Simulation summary

We ran r2SCAN+rVV10 with HSE06 band edges on Pm-3m BaZrO3(100) on R3m InSe(0001) and found that its VBO (BaZrO3 relative to InSe) is -0.84 eV and its CBO (BaZrO3 relative to InSe) is 2.71 eV.
We ran r2SCAN+rVV10 with HSE06 band edges on SiGe(110)/Ca3VN3(001) and found that its VBO (SiGe relative to Ca3VN3) is 1.10 eV and its CBO (SiGe relative to Ca3VN3) is 0.20 eV.
We ran r2SCAN+rVV10 with HSE06 band edges on Ibam SiS2(010) on Fm-3m PbSe(100) and found that its VBO (SiS2 relative to PbSe) is -2.45 eV.
When 6H SiC(10-10)/AlN(10-10) is calculated with r2SCAN+rVV10 with HSE06 band edges, the VBO (SiC relative to AlN) is 1.90 eV and the CBO (SiC relative to AlN) is -0.83 eV.
We ran r2SCAN+rVV10 with HSE06 band edges on Fm-3m BaF2(111) on P63/mmc InSe(0001) and found that its VBO (BaF2 relative to InSe) is -3.19 eV and its CBO (BaF2 relative to InSe) is 4.52 eV.
We ran r2SCAN+rVV10 with HSE06 band edges on ZnSnSb2(110)/HgCdTe2(100) [zincblende (110)], lattice match 2 (remark: not checked against measurements) and found that its VBO (ZnSnSb2 relative to HgCdTe2) is 0.48 eV and its CBO (ZnSnSb2 relative to HgCdTe2) is 0.41 eV.
We ran r2SCAN+rVV10 with HSE06 band edges on F-43m CdSe(110) on Pnma MgB4(101) and found that its VBO (CdSe relative to MgB4) is -1.96 eV and its CBO (CdSe relative to MgB4) is -1.24 eV.
We ran HSE on Si(100)/ZnGeAs2(100), lattice match 2 (remark: this method missed its lab check) and found that its VBO (Si relative to ZnGeAs2) is -0.54 eV and its CBO (Si relative to ZnGeAs2) is -0.46 eV.
We ran r2SCAN+rVV10 with HSE06 band edges on SrF2(110)/PbSe(100) and found that its VBO (SrF2 relative to PbSe) is -5.04 eV and its CBO (SrF2 relative to PbSe) is 3.72 eV.
We ran r2SCAN+rVV10 with HSE06 band edges on Ca3Ti2O7(100)/CaTiO3(010) and found that its VBO (Ca3Ti2O7 relative to CaTiO3) is -0.142 eV and its CBO (Ca3Ti2O7 relative to CaTiO3) is -0.0359 eV.
We ran r2SCAN+rVV10 with HSE06 band edges on La2SiO5(10-1)/Cs2HgO2(110) and found that its VBO (La2SiO5 relative to Cs2HgO2) is -0.965 eV and its CBO (La2SiO5 relative to Cs2HgO2) is 1.87 eV.
When Ba2In2O5(100)/Si(100) is calculated with r2SCAN+rVV10 with HSE06 band edges, the VBO (Ba2In2O5 relative to Si) is -1.66 eV and the CBO (Ba2In2O5 relative to Si) is -0.59 eV.